DFT results

## HfTi2Al5 [I4/mmm]
r²SCAN results
bulk modulus K: 118 GPa

## La6BiSb5 [C2/m]
r2SCAN+rVV10 results
stiffness matrix element C11: 98.0 GPa
stiffness matrix element C12: 29.1 GPa
stiffness matrix element C13: 42.3 GPa
stiffness matrix element C22: 98.1 GPa
stiffness matrix element C23: 42.4 GPa
stiffness matrix element C33: 84.6 GPa

## TiPdZn [P63/mmc]
r²SCAN results
ρλ along the worst axis: 21.1 ×10⁻¹⁶ Ω m²

## ScVZn4 [F-43m]
r²SCAN results
main component V_zz of the EFG tensor at Sc: 0.00 ×10²¹ V/m²
main component V_zz of the EFG tensor at V: 0.00 ×10²¹ V/m²
main component V_zz of the EFG tensor at Zn: 1.19 ×10²¹ V/m²
Zn-site field-gradient asymmetry parameter: 0.00
magnitude of the Zn quadrupole coupling constant: 3.52 MHz
frequency of the uppermost Zn NQR line: 1.06 MHz

## Sc3GaO6 [R-3], interstitial Sc
DD-RSH-CAM results
(0/+1) CTL above the VBM: 6.59 eV
(0/+1) CTL below the CBM: 1.24 eV

## IrGe4 [Ccce]
r²SCAN results
N(E_F): 0.22 per eV per atom

## AlGaAs2(001) with a ScCu2Ga overlayer
r2SCAN with HSE06 band edges results
remark: this method failed its lab check
n-type barrier height: 0.60 eV
p-type barrier height: 1.14 eV

## La6BiAs3P2 [C2/m]
r2SCAN+rVV10 results
ρλ along the worst axis: 374 ×10⁻¹⁶ Ω m²

## NbFe2Pt9 [P4/mmm]
r²SCAN results
NN Fe–Pt separation: 2.70 angstrom
nearest-neighbour Pt–Pt distance: 2.76 angstrom
NN Nb–Pt separation: 2.77 angstrom

## nickel(II) hexachlorostannate(IV) [P-31c]
r2SCAN+rVV10 results
atomic volume: 24 Å³/atom

## K2CrO3 [C2/c]
r2SCAN with spin–orbit coupling results
anisotropy constant K: 0.037 MJ/m³
magnetic anisotropy energy (MAE): 0.021 meV per magnetic atom
spin part of the magnetisation: 0.25 T

## ZnGa3Sn [P21/m]
r²SCAN results
Drude plasma frequency: 6.31 eV
RMS Fermi velocity: 9.31 ×10⁵ m/s
electrical resistivity times electron MFP: 12.7 ×10⁻¹⁶ Ω m²
lowest Drude plasma frequency: 5.06 eV
maximum plasma energy ħω_p: 8.06 eV
ρ × λ (best axis): 8.70 ×10⁻¹⁶ Ω m²

## X1-lutetium monosilicate
r²SCAN results
effective mass of holes in the c direction: 2.2 m_0
hole effective mass along [010]: 2.3 m_0

## SrTa2V2O11 [Cm], holes
r2SCAN with spin–orbit coupling results
thermoelectric power at room temperature and a carrier density of 1e+18 cm⁻³: 668 μV/K
thermoelectric power at room temperature and a carrier density of 1e+19 cm⁻³: 470 μV/K
thermoelectric power at room temperature and a carrier density of 1e+20 cm⁻³: 276 μV/K
thermoelectric power at room temperature and a carrier density of 1e+21 cm⁻³: 115 μV/K

## MgPdAl [Imma]
r²SCAN results
partial DOS of Pd 4d states at E_F per eV and Pd atom: 0.18
partial DOS of Al 3p states at E_F per eV and Al atom: 0.43

## Ta4GaB(1 0 1) surface [P4/mcc], 9.6 Å film
r²SCAN results
γ_surf: 3.1 J/m2